Computed values

- Y4CoRh (space group C2/c): DFT-r2SCAN shear modulus μ 16.8 GPa, modulus of elasticity in tension 45.8 GPa, Poisson ratio 0.37, volumetric mass density 5.75 g/cm^3, bulk modulus B 56.4 GPa, elastic anisotropy index Aᵁ 4.5